Calculated properties

| Compound | Space group | System | Functional | Remark | Result |
|---|---|---|---|---|---|
| hafnium zirconate | Pc | Mg–W complex (MgHf–WHf), atomically ordered alloy | DFT (r2SCAN) | - | metastable ε(3-/4-) − E_v 4.42 eV |
| ε-dititanium nitride | - | -0.75% [110] uniaxial strain | DFT (r2SCAN) | without LO-TO splitting | highest-frequency Γ mode without LO–TO splitting 646 cm⁻¹ |
| Cu2AsSe2S | Cmc2_1 | - | DFT (r2SCAN) | - | interband imaginary permittivity ε″ at 0.5 eV 7.7; interband imaginary permittivity ε″ at 0.75 eV 5.8; interband imaginary permittivity ε″ at 1 eV 7.1; interband imaginary permittivity ε″ at 1.25 eV 4.7; interband imaginary permittivity ε″ at 1.5 eV 4.5; interband imaginary permittivity ε″ at 2 eV 2.3 |
| CaYAgTe2Se | Cmcm | - | r²SCAN+rVV10 | - | Ag-projected mean phonon frequency 89 cm⁻¹; Ca-projected mean phonon frequency 120 cm⁻¹; Y-projected mean phonon frequency 126 cm⁻¹; Te-projected mean phonon frequency 100 cm⁻¹; Se-projected mean phonon frequency 134 cm⁻¹ |